{"formula": "copper manganese chromium sulfide CuMnCr4S8", "sg": "F-43m", "xc": "r²SCAN", "σ_abs/V for a small spherical nanoparticle in water at λ = 400–700 nm [μm²/μm³]": 9.0, "σ_abs/V for a small spherical nanoparticle in water at λ = 700–1350 nm [μm²/μm³]": 2.2}
{"formula": "hafnium indium carbide Hf3InC", "sg": "Cmcm", "xc": "r²SCAN", "σ_abs/V for a small spherical nanoparticle in water at λ = 400–700 nm [μm²/μm³]": 15, "σ_abs/V for a small spherical nanoparticle in water at λ = 700–1350 nm [μm²/μm³]": 7.1}
{"formula": "PdCu2Ga2 intermetallic", "sg": "C2/m", "xc": "r²SCAN", "σ_abs/V for a small spherical nanoparticle in water at λ = 400–700 nm [μm²/μm³]": 19, "σ_abs/V for a small spherical nanoparticle in water at λ = 700–1350 nm [μm²/μm³]": 4.0}
{"formula": "strontium palladium platinum antimonide Sr2PdPt4Sb3", "sg": "P-4m2", "xc": "r²SCAN", "σ_abs/V for a small spherical nanoparticle in water at λ = 400–700 nm [μm²/μm³]": 22, "σ_abs/V for a small spherical nanoparticle in water at λ = 700–1350 nm [μm²/μm³]": 9.0}
{"formula": "NdPtSn", "sg": "P-62m", "xc": "r²SCAN", "σ_abs/V for a small spherical nanoparticle in water at λ = 400–700 nm [μm²/μm³]": 11, "σ_abs/V for a small spherical nanoparticle in water at λ = 700–1350 nm [μm²/μm³]": 3.2}
{"formula": "YPd2Al4 intermetallic", "sg": "Pnma", "xc": "r²SCAN", "σ_abs/V for a small spherical nanoparticle in water at λ = 400–700 nm [μm²/μm³]": 18, "σ_abs/V for a small spherical nanoparticle in water at λ = 700–1350 nm [μm²/μm³]": 5.2}
{"formula": "Nb6WPt intermetallic", "sg": "I4/mmm", "xc": "r²SCAN", "σ_abs/V for a small spherical nanoparticle in water at λ = 400–700 nm [μm²/μm³]": 12, "σ_abs/V for a small spherical nanoparticle in water at λ = 700–1350 nm [μm²/μm³]": 3.0}
{"formula": "lanthanum gallium bismuth nitride La7GaBi2N2", "sg": "I4/mmm", "xc": "r2SCAN+rVV10", "σ_abs/V for a small spherical nanoparticle in water at λ = 400–700 nm [μm²/μm³]": 17, "σ_abs/V for a small spherical nanoparticle in water at λ = 700–1350 nm [μm²/μm³]": 8.5}
{"formula": "Sr2Pt4Ga3Sn", "sg": "P-4m2", "xc": "r²SCAN", "σ_abs/V for a small spherical nanoparticle in water at λ = 400–700 nm [μm²/μm³]": 28, "σ_abs/V for a small spherical nanoparticle in water at λ = 700–1350 nm [μm²/μm³]": 4.8}
{"formula": "Hf3CuZn12 intermetallic", "sg": "P4/mmm", "xc": "r²SCAN", "σ_abs/V for a small spherical nanoparticle in water at λ = 400–700 nm [μm²/μm³]": 17, "σ_abs/V for a small spherical nanoparticle in water at λ = 700–1350 nm [μm²/μm³]": 4.7}
{"formula": "UIrPt4 intermetallic", "sg": "F-43m", "xc": "r²SCAN", "σ_abs/V for a small spherical nanoparticle in water at λ = 400–700 nm [μm²/μm³]": 12, "σ_abs/V for a small spherical nanoparticle in water at λ = 700–1350 nm [μm²/μm³]": 3.0}
{"formula": "CuAu6Sn intermetallic", "sg": "P4/mmm", "xc": "r²SCAN", "σ_abs/V for a small spherical nanoparticle in water at λ = 400–700 nm [μm²/μm³]": 23, "σ_abs/V for a small spherical nanoparticle in water at λ = 700–1350 nm [μm²/μm³]": 2.9}
{"formula": "thulium gold germanide TmAuGe", "sg": "P63mc", "xc": "r²SCAN", "σ_abs/V for a small spherical nanoparticle in water at λ = 400–700 nm [μm²/μm³]": 8.8, "σ_abs/V for a small spherical nanoparticle in water at λ = 700–1350 nm [μm²/μm³]": 2.3}
{"formula": "SrAg3Sn intermetallic", "sg": "Cm", "xc": "r²SCAN", "σ_abs/V for a small spherical nanoparticle in water at λ = 400–700 nm [μm²/μm³]": 20, "σ_abs/V for a small spherical nanoparticle in water at λ = 700–1350 nm [μm²/μm³]": 5.2}
{"formula": "Mg2Pd5In intermetallic", "sg": "Pbam", "xc": "r²SCAN", "σ_abs/V for a small spherical nanoparticle in water at λ = 400–700 nm [μm²/μm³]": 19, "σ_abs/V for a small spherical nanoparticle in water at λ = 700–1350 nm [μm²/μm³]": 3.6}
{"formula": "cesium palladium telluride CsPdTe", "sg": "C2/m", "xc": "r2SCAN+rVV10", "σ_abs/V for a small spherical nanoparticle in water at λ = 400–700 nm [μm²/μm³]": 9.4, "σ_abs/V for a small spherical nanoparticle in water at λ = 700–1350 nm [μm²/μm³]": 11}